According to r2SCAN, trigonal Au2Sb4Te3 [P-3m1] has a volume of the conventional unit cell of 247.2 Å³, a number of formula units Z of 1 and a volume per atom of 27.47 Å³.

At the PBE+U level, cubic Rb2InFeF6 [Fm-3m] shows a volume of the conventional unit cell of 762.8 Å³ and a number of formula units Z of 4.

At the r2SCAN level, Hf2TaTiCr8 [P-4m2] shows a volume of the conventional unit cell (12 atoms) of 168.3 Å³.

At the SevenNet-0 (machine-learned potential) level, cubic UTi2 [Fd-3m] shows a volume of the conventional unit cell of 449.2 Å³ and a number of atoms in the cell of 24.

At the MACE-MPA-0 (machine-learned potential) level, orthorhombic Ba2CuPdGe6 [Amm2] shows a volume of the conventional unit cell (20 atoms) of 445.3 Å³.

According to r2SCAN, hexagonal TiBeB [P6_3/mmc] has a volume of the conventional unit cell (Z = 2) of 58.08 Å³.

According to PET-MAD-S 1.6 (machine-learned potential), tetragonal ordered Ga0.6Al0.4As [I-4m2] has a volume of the conventional unit cell (20 atoms) of 457.3 Å³.

According to r2SCAN+U, monoclinic YMnBO5 [C2/c] has a volume of the conventional unit cell of 310.7 Å³ and a number of atoms in the cell of 32.

At the MACE-MPA-0+D3(BJ) (machine-learned potential) level, monoclinic HfZrS2Se2 [Cm] shows a volume of the conventional unit cell of 276.6 Å³ and a number of formula units Z of 2.

At the PBEsol level, monoclinic In5GaAs2Sb4 [Cm] shows a volume of the conventional unit cell of 752.3 Å³ and a number of atoms in the cell of 24.

At the MEAM (force field) level, Pt [Fm-3m] shows a volume of the conventional unit cell (4 atoms) of 60.12 Å³ and a volume per atom of 15.03 Å³.

At the LDA level, MgCdGe2O6 [R3] shows a volume of the conventional unit cell (hexagonal axes) of 312.0 Å³ and a number of formula units Z of 3.

According to PBEsol, chalcopyrite CuAlS2 [I-42d] has a volume of the conventional unit cell (16 atoms) of 289.5 Å³.

At the r2SCAN level, fluorite-type PbO2 shows a volume of the conventional unit cell (Z = 4) of 151.4 Å³ and a volume per atom of 12.62 Å³.

According to r2SCAN+rVV10, La2AsO4(N3) [C2/m] has a volume of the conventional unit cell of 676.0 Å³ and a number of atoms in the cell of 40.

At the r2SCAN level, ThCr2Si2-type SmIr2Si2 shows a volume of the conventional unit cell (Z = 2) of 167.5 Å³ and a volume per atom of 16.75 Å³.

At the revTPSS level, L12 ThRh3 shows a volume of the conventional unit cell (Z = 1) of 67.68 Å³.

According to rev-vdW-DF2, RuRh2Ag [P4/mmm] has a volume of the conventional unit cell (Z = 1) of 58.17 Å³ and a volume per atom of 14.54 Å³.

According to r2SCAN+D3(BJ)-ATM, monoclinic NbP2 [C2/m] has a volume of the conventional unit cell of 190.9 Å³ and a number of formula units Z of 4.

According to HSE06, orthorhombic SmHfTaO6 [P2_12_12_1] has a volume of the conventional unit cell (36 atoms) of 461.2 Å³.

According to r2SCAN0, monoclinic Rb3TaO3(O2) [P2_1/c] has a volume of the conventional unit cell (36 atoms) of 778.0 Å³.

At the r2SCAN level, Ge4NbWN8 [Pmma] shows a volume of the conventional unit cell of 325.4 Å³, a number of atoms in the cell of 28 and a volume per atom of 11.62 Å³.

At the PBEsol level, cubic BaZrO3 shows a volume of the conventional unit cell of 73.05 Å³ and a number of atoms in the cell of 5.

According to optB88-vdW, trigonal TiNbAlC [P-3m1] has a volume of the conventional unit cell of 115.7 Å³, a number of formula units Z of 2 and a volume per atom of 14.46 Å³.

At the r2SCAN+rVV10 level, Pd2CuAl [I4/mmm] shows a volume of the conventional unit cell of 107.5 Å³ and a number of formula units Z of 2.

According to PBEsol, tetragonal TiWIr6 [P4/mmm] has a volume of the conventional unit cell of 113.6 Å³ and a number of formula units Z of 1.

At the r2SCAN+rVV10 level, rock-salt ScAs [Fm-3m] shows a volume of the conventional unit cell of 163.3 Å³ and a number of atoms in the cell of 8.

At the PET-OMat-S (machine-learned potential) level, trigonal Li14Cu2O9 [P-3] shows a volume of the conventional unit cell of 230.3 Å³ and a number of formula units Z of 1.

At the r2SCAN level, rhombohedral Sc8Ge3AsTe4 [R-3m] shows a volume of the conventional unit cell (hexagonal axes) of 1116 Å³ and a number of atoms in the cell of 48.

According to r2SCAN, rhombohedral Hf2CO [R3m] has a volume of the conventional unit cell (hexagonal axes, 12 atoms) of 183.3 Å³.

According to r2SCAN, tetragonal Zn3GeAs2S2 [P-4m2] has a volume of the conventional unit cell (8 atoms) of 168.3 Å³ and a volume per atom of 21.04 Å³.

At the r2SCAN level, tetragonal Sc2ZrIr3 [P4/mmm] shows a volume of the conventional unit cell of 102.1 Å³ and a number of formula units Z of 1.